Calculated properties

According to r2SCAN+rVV10, ordered FeSe0.5S0.5 (No. 99) has a vibrational free energy F_vib at T = 50 K of 37 meV atom⁻¹, a vibrational free energy F_vib at T = 100 K of 33 meV atom⁻¹, a vibrational free energy F_vib at T = 200 K of 17 meV atom⁻¹, a vibrational free energy F_vib at T = 298 K of -10 meV atom⁻¹, a vibrational free energy F_vib at T = 600 K of -135 meV atom⁻¹ and a vibrational free energy F_vib at T = 1000 K of -359 meV atom⁻¹.
According to r2SCAN meta-GGA, La3ONSe2 (No. 12) has a vibrational free energy F_vib at T = 50 K of 36 meV atom⁻¹, a vibrational free energy F_vib at T = 100 K of 31 meV atom⁻¹, a vibrational free energy F_vib at T = 200 K of 12 meV atom⁻¹, a vibrational free energy F_vib at T = 298 K of -17 meV atom⁻¹, a vibrational free energy F_vib at T = 600 K of -149 meV atom⁻¹ and a vibrational free energy F_vib at T = 1000 K of -383 meV atom⁻¹.
At the r2SCAN+rVV10 level, Ca2BaTe3 (No. 164) shows a vibrational free energy F_vib at T = 50 K of 19 meV atom⁻¹, a vibrational free energy F_vib at T = 100 K of 13 meV atom⁻¹, a vibrational free energy F_vib at T = 200 K of -15 meV atom⁻¹, a vibrational free energy F_vib at T = 298 K of -55 meV atom⁻¹, a vibrational free energy F_vib at T = 600 K of -220 meV atom⁻¹ and a vibrational free energy F_vib at T = 1000 K of -499 meV atom⁻¹.
According to r2SCAN+U, Mn2Ca3Si4O14 (No. 15) has a vibrational free energy F_vib at T = 50 K of 84 meV atom⁻¹, a vibrational free energy F_vib at T = 100 K of 83 meV atom⁻¹, a vibrational free energy F_vib at T = 200 K of 76 meV atom⁻¹, a vibrational free energy F_vib at T = 298 K of 62 meV atom⁻¹, a vibrational free energy F_vib at T = 600 K of -12 meV atom⁻¹ and a vibrational free energy F_vib at T = 1000 K of -163 meV atom⁻¹.